{"formula": "Si: the Si(001) surface with 1 Sb, 1 Si and 3 H added, structure a7790f", "xc": "PBEsol", "E − E_initial [eV]": -0.37}
{"formula": "HfO2: monoclinic HfO2 with 1 Ag, 2 N and 1 H added, and 3 O removed, structure 1c5213", "xc": "PBEsol", "E − E_initial [eV]": -0.37}